When NbHfBa2Te6 in P3 is calculated with r2SCAN, the unit cell volume is 2084 Å³ and the number of atoms in the cell is 60. When Al4Sb3P in P-43m is calculated with PBEsol, the unit cell volume is 214.8 Å³ and the number of formula units Z is 1. When BiSr2K3O6 in C2/m is calculated with r2SCAN, the unit cell volume (Z = 2) is 414.2 Å³ and the volume per atom is 17.26 Å³. We ran PBEsol on SrY2S4 in P2/m and found that its unit cell volume (7 atoms) is 183.4 Å³. We ran r2SCAN on cubic BaZrO3 in Pm-3m and found that its unit cell volume (5 atoms) is 74.40 Å³. We ran LDA on NiYSb in F-43m and found that its unit cell volume (12 atoms) is 238.3 Å³. We ran r2SCAN on AlZnBa4 in P4/mmm and found that its unit cell volume (Z = 1) is 269.8 Å³. When HgMg3S3Se in P3m1 is calculated with PBE, the unit cell volume is 198.9 Å³ and the number of formula units Z is 1. We ran PBEsol on cuprite (Cu2O) and found that its unit cell volume is 76.70 Å³, its number of formula units Z is 2 and its volume per atom is 12.78 Å³. We ran PBEsol on antifluorite Na2Se in Fm-3m and found that its unit cell volume (Z = 4) is 311.4 Å³. We ran HSE06 on ordered Sn0.1Ge0.4Si0.5 in I-4 and found that its unit cell volume (20 atoms) is 446.2 Å³. We ran GFN1-xTB (tight binding) on In6PAs5 in C222 and found that its unit cell volume (Z = 2) is 667.6 Å³. We ran optB88-vdW on CuK2Rb3As2 in R-3m and found that its unit cell volume (hexagonal axes, 24 atoms) is 786.0 Å³. When InAu2Ti3 in P4/mmm is calculated with MACE-MPA-0 (machine-learned potential), the unit cell volume is 106.8 Å³ and the number of formula units Z is 1. We ran PBEsol on Zn3HgTeSe3 in Cm and found that its unit cell volume (16 atoms) is 404.7 Å³ and its volume per atom is 25.29 Å³. When Sr3AlAs3 in Cmce is calculated with r2SCAN, the unit cell volume is 1612 Å³, the number of atoms in the cell is 56 and the volume per atom is 28.78 Å³.